## MgN6 (space group Fddd)
DFT-PBEsol results
long-wavelength refractive index (mean over directions): 1.501